Calculated properties

Compound  Symmetry  Case  Functional  Cleavage energy Ecl [J m⁻²]
SbGaTe₃  P2₁/m, No. 11  ultrathin sheet, 2 layers  HSE06+D3  0.2
beta-diarsenic tritelluride  -  ultrathin sheet, 2 layers  HSE06+D3  0.3
ordered SnS₀.₅Se₀.₅  Pmc2₁, No. 26  ultrathin sheet, 1 layer  DFT-LDA  0.5
HfZrS3Se  C2/m  sheet, 2 layers  rVV10  0.4